ZrSiO4 (zirconium silicate) in I4_1/amd, phosphorus–nitrogen defect pair (P_Si–N_O) by HSE06 (remark: shallow levels aren't counted) → lowest stable charge -2 e
quartz (silica) in P3_221, germanium–germanium defect pair (Ge_Si–Ge_Si) by HSE06 (remark: Ge_Si–Ge_Si(-2) has rearranged away from the named sites; some electrons of Ge_Si–Ge_Si(-2) may be the host's own; the host may rearrange around Ge_Si–Ge_Si(-2); shallow levels aren't counted) → lowest stable charge -2 e
alpha-Al2O3 in R-3c, La on Al's site next to a vacancy of Al by HSE06 (remark: La_Al–v_Al(-3) may not be converged; La_Al–v_Al can rearrange into a lower defect; shallow levels aren't counted) → lowest stable charge -3 e
monoclinic zirconia in P2_1/c, fluorine–magnesium defect pair (F_i–Mg_Zr) by HSE06 (remark: Mg_Zr–F_i can rearrange into a lower defect; shallow levels aren't counted) → lowest stable charge -3 e
2H-MoS2 in P63/mmc, C on S's site next to O on S's site by HSE06 (remark: C_S–O_S(-1) has its parts in two layers; shallow levels aren't counted) → lowest stable charge -1 e
HfZrO4 in Pc, Si on Hf's site next to W on Hf's site, an ordered alloy by HSE06 (remark: some electrons of Si_Hf–W_Hf(-6) may be the host's own; Si_Hf–W_Hf(-6) may not be converged; the host may rearrange around Si_Hf–W_Hf(-6); shallow levels aren't counted) → lowest stable charge -6 e
InGaZnO4 (IGZO) in P2/m, fluorine–hafnium defect pair (F_i–Hf_In), long-range-ordered alloy by HSE06 (remark: Hf_In–F_i can rearrange into a lower defect; shallow levels aren't counted) → lowest stable charge 0 e